- strontium aluminum niobate [Fm-3m], vanadium at the niobium position: r2SCAN with HSE06 band edges luminescence band width at 300 K for capture of a hole by the defect with charge -1 0.65 eV
- NaLi2CuBr4 (sodium lithium copper bromide) [I-42m], Va_Li defect: r2SCAN+rVV10 with HSE06 band edges (remark: further charges may be stable) luminescence band width at 300 K for capture of an electron by the defect with charge 0 0.36 eV
- silicon dicarbodiimide [Pn-3m], Va_N defect: r2SCAN with HSE06 band edges (remark: The perfect crystal gains by a distortion that a defect or a carrier set off in another calculation, so it is probably unstable at 0 K, and these numbers are for the undistorted form; From another starting structure this defect rearranged the whole cell, so a lower form exists, its energies are upper limits, and its levels may be wrong) luminescence band width at 300 K for capture of a hole by the defect with charge 0 1.01 eV
- SrLaAsSe [R3m], Va_La defect: r2SCAN+rVV10 with HSE06 band edges luminescence band width at 300 K for capture of an electron by the defect with charge -2 0.28 eV